{"compound": "BaBr4", "space_group": "#2", "method": "r2SCAN+rVV10", "enthalpy of formation [eV/atom]": -1.51}
{"compound": "ordered NiHf0.5Zr0.5S3", "space_group": "#156", "method": "r2SCAN+rVV10", "volume [Å3/atom]": 19.4}
{"compound": "amorphous Te44As32Ge24", "method": "r2SCAN+rVV10", "remark": "a learned potential made the glass", "harmonic cV at 100 K [kJ/(kg K)]": 0.190, "harmonic cV at 150 K [kJ/(kg K)]": 0.221, "harmonic cV at 200 K [kJ/(kg K)]": 0.235, "harmonic cV at 250 K [kJ/(kg K)]": 0.242, "harmonic cV at 300 K [kJ/(kg K)]": 0.246, "harmonic cV at 400 K [kJ/(kg K)]": 0.250}
{"compound": "Ba3Mn2V4O14F2", "space_group": "#12", "method": "r2SCAN+U", "√⟨u²⟩ per Cartesian component for Ba at 298 K [Å]": 0.099, "√⟨u²⟩ per Cartesian component for Mn at 298 K [Å]": 0.091, "√⟨u²⟩ per Cartesian component for V at 298 K [Å]": 0.085, "√⟨u²⟩ per Cartesian component for O at 298 K [Å]": 0.112, "√⟨u²⟩ per Cartesian component for F at 298 K [Å]": 0.107}
{"compound": "Li2SrMgF6", "space_group": "R3", "method": "r2SCAN", "enthalpy of formation [eV/atom]": -3.61}
{"compound": "HgGaAlSe3Te", "space_group": "#1", "method": "N12", "effective mass of electrons [mₑ]": 0.14}
{"compound": "LiMg6", "space_group": "#176", "system": "(21-31) surface plane", "method": "r2SCAN", "electron work function [eV]": 3.79}
{"compound": "Mg4N2ClI", "space_group": "R-3m", "method": "r2SCAN", "calculated min. direct gap [eV]": 1.097}
{"compound": "HfFe4Zr", "space_group": "F-43m", "system": "-2% uniaxial strain along [001]", "method": "r2SCAN+rVV10", "near-Fermi-level density of states (DOS, window half-width ≈ 0.2 eV) [states/eV per atom]": 0.532, "spin polarization P close to the Fermi level [%]": 3.31, "maximum local spin moment [μB]": 2.433, "M_orb for the most magnetic atomic species [μB]": 0.047, "energy difference ΔE with respect to the unstrained lattice [meV/atom]": 3.731, "stress along the uniaxial loading direction (positive for tension) [GPa]": -4.035}
{"compound": "Mg4Zn2In", "space_group": "#166", "method": "PBEsol", "volume [Å3/atom]": 20.5}
{"compound": "Fm-3m CoSi2(111) on R-3m KNdTe2(10-14)", "method": "r2SCAN+rVV10", "remark": "this method failed a lab check: work of separation", "work of interfacial separation [J m-2]": 0.79}
{"compound": "1L-WS2/1L-GeSe", "method": "r2SCAN+rVV10 with HSE06 band edges", "remark": "this method failed a lab check: barrier for holes", "valence band offset (GeSe relative to WS2) [eV]": 0.824}
{"compound": "C22H26N4O2S2", "space_group": "P-1", "method": "r2SCAN+rVV10", "effective mass of electrons [mₑ]": 5.70}
{"compound": "SrGa2Te4", "space_group": "#97", "system": "hole carriers", "method": "r2SCAN with spin–orbit coupling", "remark": "The undoped crystal's own electrons and holes change the coefficient by 10 μV/K or more up to 10¹⁸ per cm³ at 600 K and up to 10¹⁹ at 900 K, and the second set's often at heavier doping and lower temperature too. Those values, of which some even have their sign reversed, hang on the gap, and on giving electrons and holes the same relaxation time. r2SCAN usually makes a gap too narrow. HSE06 gives these bands a gap of 0.71 eV", "absolute Seebeck coefficient S(T = 900 K) at doping level N = 1e+18 cm⁻³ [uV/K]": -99, "absolute Seebeck coefficient S(T = 900 K) at doping level N = 1e+19 cm⁻³ [uV/K]": 227, "absolute Seebeck coefficient S(T = 900 K) at doping level N = 1e+20 cm⁻³ [uV/K]": 256, "absolute Seebeck coefficient S(T = 900 K) at doping level N = 1e+21 cm⁻³ [uV/K]": 117}
{"compound": "Ca2Rh2B", "space_group": "C2/c", "method": "r2SCAN", "Ca 3d projected DOS at the Fermi level (states/eV per Ca atom)": 0.18, "Rh 4d projected DOS at the Fermi level (states/eV per Rh atom)": 0.22, "B 2p projected DOS at the Fermi level (states/eV per B atom)": 0.29}
{"compound": "K4PaPu3S8", "space_group": "R-3m", "method": "r2SCAN+rVV10", "resistivity × MFP, worst axis [×10⁻¹⁶ Ω m²]": 329, "transport spin polarisation [%]": 100}